Simulation summary

tetragonal Rb2Hg2SnI4 (I4/mmm, tetragonal) was studied in r²SCAN+rVV10, where its Bader partial charge averaged over Rb sites equals 0.84 e, its Bader partial charge averaged over Hg sites equals 0.00 e, its Bader partial charge averaged over Sn sites equals 0.87 e and its Bader partial charge averaged over I sites equals -0.64 e. Within HSE06 hybrid DFT, trigonal NpTiI6 (P-31m, trigonal) is found to have a theoretical VBM–CBM gap of 1.94 eV. the Ru2Si–Si (100) interface, with interfacial Pt was studied in r2SCAN meta-GGA, where its interfacial energy equals -0.41 J m⁻². Within r²SCAN + spin-orbit coupling, mobile electrons in orthorhombic BiNbO4 is found to have a peak thermoelectric power factor per relaxation time at 300 K of 18 ×10¹⁰ W/(m K² s), a peak thermoelectric power factor per relaxation time at 600 K of 28 ×10¹⁰ W/(m K² s) and a peak thermoelectric power factor per relaxation time at 900 K of 30 ×10¹⁰ W/(m K² s). tetragonal YPd4AgHg (I-4m2, tetragonal) was studied in r2SCAN meta-GGA, where its ΔE_f equals -0.46 eV/atom. tetragonal Fe7NiN2 (I4/mmm, tetragonal) was studied in DFT (PBEsol), where its lowest zone-center optical phonon frequency (negative if imaginary) equals 93.12 cm⁻¹. Within r²SCAN+rVV10, IrTe5 (C2/m) is found to have a C_abs/V of a small sphere in water (400–700 nm) of 18 μm²/μm³ and a C_abs/V of a small sphere in water (700–1350 nm) of 4.2 μm²/μm³. Within HSE06+BSE, trigonal LiTl2GaF6 (P-3m1, trigonal) is found to have a binding energy of the lowest Q = 0 exciton of 0.829 eV, a lowest bright exciton energy of 5.235 eV and a real part of the complex refractive index at 589 nm with excitonic effects of 1.884. The (001) surface of Sr2Ga (Pnma) was studied in DFT (PBEsol), where its surface energy per unit area equals 0.56 J m⁻². Within r²SCAN+rVV10, monoclinic Cs3VO3S (P21/m, monoclinic) is found to have a distance to the convex hull of 0.0 meV atom⁻¹, an E_coh of 4.59 eV/atom and a mass per unit volume of 4.36 g/cm^3. trigonal BaIrPtO6 (P312, trigonal) was studied in optB88-vdW, where its mean density of states in a window of roughly ±0.2 eV centred on E_F equals 0.488 states/eV per atom, its spin polarization near E_F equals -5.14 % and its maximum local spin moment equals 1.095 μ_B. Within PET-MAD-S 1.6 (machine-learned potential), orthorhombic AuBiOTe (Cmme, orthorhombic) (under 1.5 GPa pressure) is found to have a lowest zone-center optical phonon frequency (negative if imaginary) of 20.99 cm⁻¹. CaZrBi (P4/nmm) was studied in r²SCAN+rVV10, where its electric field gradient V_zz at Ca equals -1.58 ×10²¹ V/m², its EFG asymmetry (Ca) equals 0.00, its magnitude of C_Q(Ca) equals 1.56 MHz, its highest zero-field quadrupole resonance frequency of the Ca nuclei equals 0.335 MHz, its electric field gradient V_zz at Zr equals 3.64 ×10²¹ V/m² and its EFG asymmetry (Zr) equals 0.00. BaVO2(AsO4) (P21/c) (at 300 K) was studied in r2SCAN meta-GGA, where its 3rd-order/2nd-order force ratio in percent for thermal displacements with classical statistics equals 15, its four-phonon percentage of the total scattering rate of heat-carrying phonons equals 14 and its percentage of lattice thermal conductivity from wave-like tunnelling equals 20. Within r2SCAN meta-GGA, the (110) surface of CsCl-type RuSi is found to have a r2SCAN-calculated hydrogen adsorption energy ΔE_H of -0.203 eV. Within r²SCAN+rVV10 and r²SCAN, hexagonal LiAsF6·3H2O (P63mc, hexagonal) is found to have an electron Fröhlich coupling constant of 5.19, a conduction-band polaron binding energy of 324 meV, an electron polaron effective mass of 4.1 m₀, a hole Fröhlich coupling constant of 16.5 and a mean longitudinal optical phonon energy of 58 meV. The (110) surface of orthorhombic Ta2SbO6F (Imma, orthorhombic) was studied in r²SCAN+rVV10 (remark: the crystal distorts in a learned potential), where its surface electron affinity χ from a semilocal functional equals 4.76 eV and its surface semilocal ionization energy equals 7.31 eV. Within r²SCAN+rVV10, triclinic C12H34Cl2N4O2P2Pt (P-1, triclinic) is found to have an electric field gradient V_zz at Cl of -3.43 ×10²¹ V/m², an EFG asymmetry (Cl) of 0.64, a magnitude of C_Q(Cl) of 6.78 MHz and a highest zero-field quadrupole resonance frequency of the Cl nuclei of 3.61 MHz. Within r2SCAN meta-GGA, AuVSe2 (P63/mmc) is found to have an electric field gradient V_zz at V of -3.22 ×10²¹ V/m², an EFG asymmetry (V) of 0.97, a magnitude of C_Q(V) of 4.05 MHz, a highest zero-field quadrupole resonance frequency of the V nuclei of 0.780 MHz, an electric field gradient V_zz at Se of 11.6 ×10²¹ V/m² and an EFG asymmetry (Se) of 0.19. Within HSE06 + spin-orbit coupling, Al0.5625Ga0.4375N/In0.3125Al0.625Ga0.0625N on GaN(0001) is found to have a ΔE_c (second layer relative to the first layer) of -0.970 eV, a theoretical band gap of the first layer of 4.217 eV and a theoretical band gap of the second layer of 2.923 eV. rhombohedral Al3O3N (R-3m, rhombohedral) was studied in r2SCAN meta-GGA, where its low-frequency dielectric constant equals 10.0. Within r²SCAN+rVV10, rhombohedral CsIrCl6 (R-3m, rhombohedral) is found to have an Ir local moment of 0.90 μ_B and a Cl local moment of 0.11 μ_B. cubic Pb2SmAl3O8 (Pn-3m, cubic) was studied in HSE06 hybrid DFT, where its ε_∞ equals 3.48, its RI equals 1.86, its refractive index anisotropy (Δn) equals 0.000, its normal-incidence reflectance below the band gap equals 0.091 and its electronic dipole polarizability equals 23.2 Å³ per formula unit. A Bi substitutional on Pt in tetragonal K2BaPtO4 (I-4m2, tetragonal) (1/4 substitution) was studied in DFT (PBEsol), where its mean density of states in a window of roughly ±0.4 eV centred on E_F equals 0.806 states/eV per atom. The (001) surface of tetragonal CdZnF4 (I41/a, tetragonal) was studied in r2SCAN meta-GGA, where its surface energy per unit area equals 0.56 J m⁻². La5AgS8 (I-4) was studied in r²SCAN + spin-orbit coupling, where its r2SCAN gap with SOC equals 1.86 eV. Ni3PdAl4 (P4/mmm) was studied in r2SCAN meta-GGA, where its ω_p equals 7.06 eV, its square root of the mean-square Fermi velocity equals 8.00 ×10⁵ m/s, its ρλ equals 8.05 ×10⁻¹⁶ Ω m², its ω_p,min equals 6.83 eV, its largest principal plasma frequency equals 7.17 eV and its resistivity–mean free path product along the best axis equals 7.75 ×10⁻¹⁶ Ω m². Within r²SCAN+U, triclinic Ba2Cu(AsO4)2 (P-1, triclinic) is found to have a distance to the convex hull of 31 meV atom⁻¹ and a mass per unit volume of 5.14 g/cm^3. SrAg2GaSn (I4mm) was studied in r2SCAN meta-GGA, where its electric field gradient V_zz at Sr equals 1.06 ×10²¹ V/m², its EFG asymmetry (Sr) equals 0.00, its magnitude of C_Q(Sr) equals 7.80 MHz, its highest zero-field quadrupole resonance frequency of the Sr nuclei equals 1.30 MHz, its electric field gradient V_zz at Ag equals 1.53 ×10²¹ V/m² and its EFG asymmetry (Ag) equals 0.93. Hole-type charge carriers in orthorhombic TaCoSi (Pnma, orthorhombic) was studied in HSE06 + spin-orbit coupling, where its thermopower at 300 K for a doping level of 1e+18 cm⁻³ equals 10 μV K⁻¹, its thermopower at 300 K for a doping level of 1e+19 cm⁻³ equals 10 μV K⁻¹, its thermopower at 300 K for a doping level of 1e+20 cm⁻³ equals 12 μV K⁻¹ and its thermopower at 300 K for a doping level of 1e+21 cm⁻³ equals 12 μV K⁻¹. monolayer α-In2Se3 (octahedral In down) on Ag(111) was studied in r²SCAN+rVV10 with HSE06 band edges (remark: this method failed a lab check: a barrier's change between two contacts, against spectra), where its Schottky barrier height for electrons equals -0.519 eV and its Schottky barrier height for holes equals 2.057 eV. cubic NdMg2Ag (Fm-3m, cubic) was studied in r2SCAN meta-GGA, where its average volume per atom equals 22.7 A^3/atom.